{"formula": "trigonal GeSi2O6", "sg": "P3_2", "xc": "DD-r²SCANH with spin-orbit coupling", "calculated band-gap energy [eV]": 9.16}